Calculated properties

Q: What does r²SCAN give for hexagonal Ga<sub>2</sub>Ni<sub>7</sub>Ge<sub>2</sub> (P-6m2)?
A: The Ni 3d orbital occupancy per atom is 8.9, the Ni 3d-band center vs. E<sub>F</sub> (occupied states) is -2.02 eV, the Ga 4s orbital occupancy per atom is 1.3, the Ga 4s-band center vs. E<sub>F</sub> (occupied states) is -7.11 eV, the Ga 4p orbital occupancy per atom is 2.4 and the Ga 4p-band center vs. E<sub>F</sub> (occupied states) is -3.78 eV.

Task: estimate the r²SCAN result for tetragonal Al<sub>4</sub>Au<sub>3</sub>IrY<sub>2</sub> (P-4m2).
Answer: average Bader volume per Y atom 16.0 Å³, average Bader volume per Ir atom 28.7 Å³, average Bader volume per Au atom 32.5 Å³ and average Bader volume per Al atom 7.7 Å³

Q: What does r²SCAN give for tetragonal Al<sub>3</sub>Au<sub>4</sub>AgLa<sub>2</sub> (P-4m2)?
A: The mean net atomic charge of La from Bader analysis is 1.65 e, the mean net atomic charge of Ag from Bader analysis is -0.21 e, the mean net atomic charge of Au from Bader analysis is -1.92 e and the mean net atomic charge of Al from Bader analysis is 1.53 e.

Q: What does HSE give for cubic Co<sub>5</sub>CuSe<sub>8</sub> (F-43m)?
A: The computed band gap is 0.00 eV.

Task: estimate the r²SCAN result for orthorhombic NiTi<sub>4</sub>N<sub>2</sub> (Cmcm).
Answer: heat of formation -1.33 eV atom⁻¹

Q: What does r2SCAN with HSE06 band edges give for a Ge self-interstitial (Ge<sub>i</sub>) in trigonal K<sub>2</sub>GeF<sub>6</sub> (growth conditions most conducive to defect formation)?
A: The formation energy with the Fermi level at midgap is 3.08 eV.

Q: What does r²SCAN give for hexagonal Bi<sub>2</sub>CuZr<sub>6</sub> (P-62m)?
A: The resistivity ρ at 300 K is 61.0 μΩ·cm.

Q: What does r2SCAN+U shifted to the HSE06 gap give for monoclinic VMgF<sub>6</sub> (C2)?
A: The refractive index for 589 nm light polarised at an angle of 25° to the a-axis is 1.58, the refractive index at 589 nm for light polarized along b is 1.60 and the n (λ = 589 nm, E at 24° to c) is 1.62.

Task: estimate the r²SCAN result for Rb2Dy4Cu4S9 (C2/m).
Answer: shortest Cu–S bond length 2.32 Å, shortest Dy–S bond length 2.68 Å and shortest Rb–S bond length 3.22 Å

Task: estimate the r²SCAN result for a self-trapped electron in YWN3 (P21/m) (remark: no self-trapped carrier was found).
Answer: stabilisation energy of the self-trapped state 0.00 eV

Q: What does r²SCAN give for tetragonal Ni<sub>4</sub>La<sub>2</sub>Ge<sub>3</sub>Sb (P-4m2)?
A: The position of the reflectivity dip is 400 nm and the reflectance at the dip is 37 %.

Q: What does HSE06 + SOC give for hole transport in orthorhombic CdBa<sub>2</sub>As<sub>2</sub> (Cmc2<sub>1</sub>)?
A: The S (900 K, doping 1e+18 cm⁻³) is 610 uV/K, the S (900 K, doping 1e+19 cm⁻³) is 424 uV/K, the S (900 K, doping 1e+20 cm⁻³) is 241 uV/K and the S (900 K, doping 1e+21 cm⁻³) is 100 uV/K.